cubic perovskite LaAlO3 by DFT-PBE → cell volume V (Z = 1) 55.72 Å³